monoclinic SrHF3 in No. 14 by DFT-r2SCAN => hole mass 4° off the c-axis 9.7 mₑ, hole effective mass along the b axis 28 mₑ
trigonal AgPdBa6(10-11) surface in No. 163, terminated by Ba over Ba, Ba and Pd by DFT-r2SCAN => vacuum work function 2.3 eV
monoclinic PmAgCsCl5 in No. 15 by r2SCAN+rVV10 (remark: 4f levels left out) => E_hull 71 meV atom⁻¹, ρ_calc 3.60 g/cm^3
La2Al2Ge3 in C2/m, (001) surface, ending in Ge over Al by DFT-r2SCAN => vacuum work function 4.2 eV
trigonal Ti6O in No. 162, under uniaxial strain of +2% in the [0001] direction, other dimensions fixed by r2SCAN+rVV10 => near-Fermi-level density of states (DOS, window half-width ≈ 0.2 eV) 0.731 states/eV per atom
cubic ordered Ga0.25Al0.75P in No. 215, Al vacancy, growth conditions giving the lowest defect formation energy by r2SCAN with HSE06 band edges (remark: further charges may be stable) => formation energy in the -3 charge state with the Fermi level at the valence band maximum 7.99 eV
CoCu3 in Cmcm, spins 90° spiral by DFT-r2SCAN (remark: doubtful) => energy relative to the state initialized with parallel spins 104.9 meV per Co atom
rhombohedral MgCa3O4 in No. 166 by DFT-r2SCAN => bulk modulus B_0 125 GPa
trigonal BiNaRbCs in No. 164 by r2SCAN+rVV10 => 6p orbital population per Bi atom (occupied states) 4.7, barycentre of the filled part of the Bi 6p band referenced to the valence band edge E_v -0.45 eV
monoclinic Ti2P2O12S in No. 9 by DFT-r2SCAN => calculated bandgap energy 3.1 eV
tetragonal K3SeO4F in No. 140, Ba incorporated on the K sublattice, 4a site at (0, 0, 0.25) by r2SCAN with HSE06 band edges (remark: further charges may be stable) => number of unpaired electrons in the +1 charge state 0.00, number of unpaired electrons in the 0 charge state 1
AlSb0.8125As0.1875/Ga0.125Al0.875Sb heterostructure (substrate: AlSb0.8125As0.1875(001)) by HSE06 + spin-orbit coupling => CBM of Ga0.125Al0.875Sb relative to AlSb0.8125As0.1875 0.048 eV, VBM of AlSb0.8125As0.1875 relative to Ga0.125Al0.875Sb -0.206 eV, calculated bandgap of AlSb0.8125As0.1875 1.492 eV, calculated bandgap of Ga0.125Al0.875Sb 1.334 eV
triclinic C12H12F4O8Zn in No. 2 by r2SCAN+rVV10 => elastic stiffness C44 12.6 GPa, elastic stiffness C55 14.4 GPa, elastic stiffness C66 12.1 GPa, elastic stiffness C14 5.9 GPa, elastic stiffness C15 -8.4 GPa, elastic stiffness C16 -2.0 GPa
tetragonal Ir4Fe3 in No. 139 by DFT-r2SCAN => bulk modulus B_0 255 GPa
alpha-lithium iodate by DFT-r2SCAN => ε(0) 8 [measured: static permittivity = 6.6 (for longitudinal-wave transducer element)]
orthorhombic VNbC2 in No. 47, (3,3) superlattice by HISS => calculated bandgap energy 0.0 eV